First-principles data

* CdGa4As4Se [R3m]: PET-OMAD-S (machine-learned potential) cell volume V (hexagonal axes, 30 atoms) 710.5 Å³, volume per atom 23.68 Å³
* ZrCoNiZn [F-43m]: r2SCAN cell volume V (16 atoms) 222.6 Å³, volume per atom 13.91 Å³
* Pb2ZrHfO6 [P4/mmm]: PBEsol cell volume V 140.5 Å³, number of formula units Z 1
* AgCoNiAl3 [P3m1]: PBE cell volume V (Z = 1) 80.45 Å³
* K4La3ScS8 [R-3m]: r²SCAN+rVV10 cell volume V (hexagonal axes) 1308 Å³, number of formula units Z 3
* Mo3As4 [P63/m]: r²SCAN+rVV10 cell volume V 271.7 Å³, number of formula units Z 2
* Pb3SnTi2O9 [Cmmm]: PBEsol cell volume V 377.3 Å³, number of atoms in the cell 30
* Hf2ZrSnSe8 [P3m1]: r²SCAN+D3(BJ) cell volume V (12 atoms) 307.0 Å³
* AcPdH3 [Pm-3m]: r2SCAN cell volume V 61.45 Å³, number of atoms in the cell 5
* titanium dioxide (TiO2) [P3221]: PBE cell volume V 181.4 Å³, number of formula units Z 3
* CaCu4Al8 [I4/mmm]: r2SCAN cell volume V 392.6 Å³, number of formula units Z 2, volume per atom 15.10 Å³
* Ba2SnBi2 [Ibam]: PBEsol cell volume V (Z = 4) 809.5 Å³, volume per atom 40.47 Å³
* SrPtAuIn [R3m]: r2SCAN cell volume V (hexagonal axes) 295.6 Å³, number of atoms in the cell 12
* Sc2Mg3Co2 [Cmmm]: r2SCAN cell volume V (14 atoms) 271.0 Å³
* TaNbMo4 [P-3m1]: PET-OMat-S (machine-learned potential) cell volume V 99.09 Å³, number of formula units Z 1, volume per atom 16.51 Å³
* LaPt2Al2 [P4/nmm]: MS-B86bl cell volume V 194.1 Å³, number of formula units Z 2